Computed values

Within r2SCAN+rVV10, Sb4Te3 (R-3m, no. 166) is found to have a thermal pressure coefficient along the a axis at 300 K of 1.6 MPa/K, a thermal pressure coefficient along the b axis at 300 K of 1.6 MPa/K and a compressive thermal stress along c per unit temperature rise in a fixed cell at 300 K of 1.3 MPa/K.